DFT results

HSE run on cubic boron arsenide, Si substituting for As (remark: shallow levels aren't counted) finished: only thermodynamically stable charge state = -1 e